According to r2SCAN+rVV10, BaBr4 (P-1) has a mean Bader atomic volume of barium of 27.2 Å^3 and a mean Bader atomic volume of bromine of 34.1 Å^3.